DFT results

- Cs₂Sc₂Te₆U [#12]: r²SCAN+rVV10 distance to the next valence band of its spin 0.20 eV
- CrFeMg₁₄O₁₆ [#47]: r²SCAN+U distance to the next valence band of its spin 1.51 eV
- GaLa₃NiS₇ [#173]: r2SCAN distance to the next valence band of its spin 0.00 eV
- Cl₆InNiTl [#149]: r²SCAN+U+rVV10 distance to the next valence band of its spin 0.11 eV
- C13H11CuN3O5S [P1]: r²SCAN+rVV10 distance to the next valence band of its spin 0.09 eV, distance to the valence top of the other spin 0.02 eV
- C₂H₈Cl₂MnN₄O₂ [#45]: r²SCAN+rVV10 distance to the next valence band of its spin 0.19 eV
- AgCoF₄ [#12]: r²SCAN+U distance to the next valence band of its spin 0.00 eV
- CuMg₄O₅ [#12]: r2SCAN distance to the next valence band of its spin 0.06 eV
- F₅RuTl [#15]: r2SCAN distance to the next valence band of its spin 0.00 eV
- Na₂Ni₂NpS₄ [#12]: r2SCAN distance to the next valence band of its spin 0.02 eV
- Ba₂Fe₃HO₂₂P₆ [#2]: r²SCAN+U distance to the next valence band of its spin 0.02 eV
- dicesium tetrabromocuprate [#123]: r²SCAN+rVV10 distance to the next valence band of its spin 0.33 eV
- Fe₂Rb₃Se₄ [#62]: r²SCAN+rVV10 distance to the next valence band of its spin 0.00 eV
- BeMnO₆Si₂ [#15]: r²SCAN+U distance to the next valence band of its spin 0.00 eV
- cobalt difluoride [#60]: r²SCAN+U distance to the next valence band of its spin 0.00 eV
- AmBNa₂O₅ [#63]: r2SCAN distance to the next valence band of its spin 0.07 eV
- CrIn₂O₈Te [#65]: r2SCAN distance to the next valence band of its spin 0.62 eV
- FeO₆V₂ [#14]: r²SCAN+U distance to the next valence band of its spin 0.00 eV
- La3OsO7 [Cmcm]: r2SCAN distance to the next valence band of its spin 0.00 eV
- NiAu2GeO4 [P2/m]: r²SCAN+U distance to the next valence band of its spin 0.09 eV
- NaLi2Fe(CO3)(PO4) [P21]: r²SCAN+U distance to the next valence band of its spin 0.01 eV
- FFeO₄Se [#15]: r²SCAN+U distance to the next valence band of its spin 0.06 eV
- GaO₆RuSr₂ [#225]: r2SCAN distance to the next valence band of its spin 0.36 eV
- FePd2O6 [P-31m]: r²SCAN+rVV10 distance to the next valence band of its spin 0.57 eV
- CaMnSrTe₃ [#63]: r²SCAN+rVV10 distance to the next valence band of its spin 0.00 eV
- B₄CeGa₃O₁₂ [#155]: r²SCAN+U distance to the next valence band of its spin 2.33 eV, distance to the valence top of the other spin 2.36 eV
- Ru2O3F3 [R-3]: r2SCAN distance to the next valence band of its spin 0.08 eV
- Bi2MnS4 [C2/m]: r2SCAN distance to the next valence band of its spin 0.10 eV
- As₂CuO₆ [#12]: r2SCAN distance to the next valence band of its spin 0.54 eV
- Na2Ru(OH)6 [P-3]: r²SCAN+rVV10 distance to the next valence band of its spin 0.70 eV
- Br₉K₃Mn₂Sn [#164]: r²SCAN+U+rVV10 distance to the next valence band of its spin 1.01 eV
- CsScUSe5 [Cmcm]: r²SCAN+rVV10 distance to the next valence band of its spin 0.00 eV